{"compound": "ScPt2Zn4", "space_group": "P42/mnm", "method": "DFT (r2SCAN)", "Fermi-level density of states [per eV per atom]": 0.38}
{"compound": "Mg2TaPd9", "space_group": "P4/mmm", "method": "DFT (r2SCAN)", "Fermi-level density of states [per eV per atom]": 0.64}
{"compound": "LaPd2AlSn", "space_group": "P4/nmm", "method": "DFT (r2SCAN)", "Fermi-level density of states [per eV per atom]": 0.59}
{"compound": "Ta5W4Rh", "space_group": "P4/mmm", "method": "DFT (r2SCAN)", "Fermi-level density of states [per eV per atom]": 0.53}
{"compound": "Mg11Cu4In9", "space_group": "Cmmm", "method": "DFT (r2SCAN)", "Fermi-level density of states [per eV per atom]": 0.34}
{"compound": "ordered Hg0.75Zn0.25Se", "space_group": "I-42m", "method": "r2SCAN+rVV10", "Fermi-level density of states [per eV per atom]": 0.002}
{"compound": "Th4AmO10", "space_group": "I4/mmm", "method": "DFT (r2SCAN)", "Fermi-level density of states [per eV per atom]": 0.11}
{"compound": "ScZr3Pd4", "space_group": "I4/mmm", "method": "DFT (r2SCAN)", "Fermi-level density of states [per eV per atom]": 0.82}
{"compound": "PuCoAl", "space_group": "Amm2", "method": "DFT (r2SCAN)", "Fermi-level density of states [per eV per atom]": 0.68}
{"compound": "Pd8GaSn2", "space_group": "Immm", "method": "DFT (r2SCAN)", "Fermi-level density of states [per eV per atom]": 0.36}
{"compound": "Hg3OsF6", "space_group": "C2/m", "method": "r2SCAN+rVV10", "Fermi-level density of states [per eV per atom]": 0.091}
{"compound": "TaCrSi", "space_group": "P-62m", "method": "DFT (r2SCAN)", "Fermi-level density of states [per eV per atom]": 0.46}
{"compound": "Mg6AlO8", "space_group": "Fm-3m", "method": "DFT (r2SCAN)", "Fermi-level density of states [per eV per atom]": 0.39}
{"compound": "TiVRh2", "space_group": "Amm2", "method": "DFT (r2SCAN)", "Fermi-level density of states [per eV per atom]": 0.52}
{"compound": "Ba2SrPt2", "space_group": "P4/mbm", "method": "DFT (r2SCAN)", "Fermi-level density of states [per eV per atom]": 0.31}
{"compound": "ZnCrSnSe4", "space_group": "Imma", "method": "DFT (r2SCAN)", "Fermi-level density of states [per eV per atom]": 0.38}
{"compound": "MgNi3B", "space_group": "Pm-3m", "method": "DFT (r2SCAN)", "Fermi-level density of states [per eV per atom]": 0.63}
{"compound": "La2YCBi", "space_group": "P4/mmm", "method": "r2SCAN+rVV10", "Fermi-level density of states [per eV per atom]": 0.65}
{"compound": "Fe3Co7", "space_group": "C2/m", "method": "DFT (r2SCAN)", "Fermi-level density of states [per eV per atom]": 0.71}
{"compound": "SrCoGa2", "space_group": "Cmcm", "method": "DFT (r2SCAN)", "Fermi-level density of states [per eV per atom]": 0.52}
{"compound": "TiTa2W3", "space_group": "P4/mmm", "method": "DFT (r2SCAN)", "Fermi-level density of states [per eV per atom]": 1.05}
{"compound": "ThRu2Ge2", "space_group": "I4/mmm", "method": "DFT (r2SCAN)", "Fermi-level density of states [per eV per atom]": 0.45}
{"compound": "Zr2Ir4GaSi3", "space_group": "P-4m2", "method": "DFT (r2SCAN)", "Fermi-level density of states [per eV per atom]": 0.50}
{"compound": "Nb3Au2", "space_group": "I4/mmm", "method": "DFT (r2SCAN)", "Fermi-level density of states [per eV per atom]": 0.68}